Calculated properties

Compound & Symmetry & Method & DOS effective mass of electrons mde [m₀] & Density of states effective mass of holes mdh [m₀] & Closest approach in energy of the next band to the lowest conduction band in the vicinity of the CBM [eV] & m*e along the lightest axis [m₀] & Heaviest principal electron mass [m₀] & Splitting between the spin-up and spin-down conduction band minima [eV] \\
\hline
Rb₄TeO₅ & P1̄, triclinic & r²SCAN & 0.44 & 7.72 & 1.73 & 0.41 & 0.50 & 0.00 \\
Ba₂SbH & R3̄m, rhombohedral & r2SCAN+rVV10 & 1.32 & 0.30 & 1.11 & 0.44 & 0.65 & 0.00 \\